DFT results

Within Boltzmann equation in r2SCAN, F3 O1 V1 in No. 88 (temperature: 300) is found to have a r2SCAN direction-averaged lattice thermal conductivity κL at room temperature of 0.95 W/m-K, a lowest directional κL at room temperature (r2SCAN, phonon BTE) of 0.61 W/m-K, a r2SCAN Boltzmann-transport lattice thermal conductivity anisotropy (highest/lowest direction) at room temperature of 1.82, a mean relative phonon linewidth at room temperature (BTE, r2SCAN) of 4.30 % and an off-diagonal share of the lattice thermal conductivity at room temperature from r2SCAN Boltzmann transport of 44.00 %.